Calculated properties

CuLaBaSe3 [Pnma], (001)-oriented surface, top layer Ba, then Se, from the bulk band edges | r2SCAN+rVV10 | surface ionization energy: 2.97 eV
stannite Cu2ZnSiTe4 [I-42m], (101) surface, ending in half a plane of Zn over Te, from the bulk band edges | r2SCAN+rVV10 | surface ionization energy: 4.80 eV
BiGeTe3 [P-31c], (0001) surface | r2SCAN+rVV10 | surface ionization energy: 5.24 eV
NaZnSO4F [C2/c], (110)-oriented surface, top layer O, then NaSO, from the bulk band edges | r²SCAN | surface ionization energy: 8.19 eV
BeSiSb2 [I-42d], (100)-oriented surface | r2SCAN+rVV10 | surface ionization energy: 5.17 eV
K3Gd3O5NH [Cmc21], (010) surface | r²SCAN | surface ionization energy: 2.87 eV
A-phase VO2 [P4/ncc], (001)-oriented surface, top layer VO2, then VO2, from the bulk band edges | HSE | surface ionization energy: 6.44 eV
cotunnite-type MnF2 [Pnma], (001)-oriented surface, 6.9 Å film | HSEsol (remark: not the ground state) | surface ionization energy: 7.52 eV
ZnScInS4 [Imma], (001) surface, ending in half a plane of Zn over Sc2S4, from the bulk band edges | r²SCAN | surface ionization energy: 6.15 eV
BiAuK2 [Cmcm], (100)-oriented surface, top layer K, then AuBi, from the bulk band edges | r2SCAN+rVV10 | surface ionization energy: 2.02 eV
Cd2MgSb6 [I4_122], (110)-oriented surface | r2SCAN+rVV10 | surface ionization energy: 4.68 eV
Y2Si9B36C [Cm], (20-1)-oriented surface, top layer a half layer of Y, then Si, from the bulk band edges | HSE | surface ionization energy: 5.15 eV
NiZn2O4 [P4_122], (001)-oriented surface, no spin | r²SCAN | surface ionization energy: 5.77 eV
Y3Cu3Sb4 [I-43d], (211) surface, ending in Sb over Y, from the bulk band edges | HSE | surface ionization energy: 4.25 eV
Ca3Ni2O7 [Cmc21], (110) surface, ending in O (out of CaO) over Ca (out of CaO) and O, from the bulk band edges | HSE | surface ionization energy: 6.75 eV
Sr2Ca2P2O [I4/mmm], (101) surface, ending in CaO over Sr, from the bulk band edges | r²SCAN | surface ionization energy: 2.57 eV
K2MgH3F [Immm], (001) surface, 13.3 Å film | r2SCAN+D4 | surface ionization energy: 3.87 eV
Ge2S3Se, two-dimensional crystal, on the lattice of Sn2S3Se | GGA-PBEsol | ionization potential: 6.48 eV
Ag2MgSiSe3S [Cm], (001) surface, ending in half a plane of Ag over Se, from the bulk band edges | HSE | surface ionization energy: 5.46 eV
CuLa4LiO8 [Cmmm], (110)-oriented surface, top layer a half layer of Li, then La, from the bulk band edges | r²SCAN | surface ionization energy: 3.45 eV
VCa2O4 [Pbam], (111)-oriented surface, top layer 2 O, then CaO, from the bulk band edges | HSE | surface ionization energy: 4.90 eV
NiGeO3 [R-3], (01-12)-oriented surface, top layer O, then O and NiGe, from the bulk band edges | HSE | surface ionization energy: 7.79 eV
WZnO4 [P2_1/c], (11-1)-oriented surface, top layer 2 O, then O, from the bulk band edges | HSE | surface ionization energy: 7.69 eV
stannite-type SnFeAg2S4, (001)-oriented surface, top layer a half layer of Ag, then 2 S, pattern: 2 of 2 that end so, from the bulk band edges | r²SCAN | surface ionization energy: 4.78 eV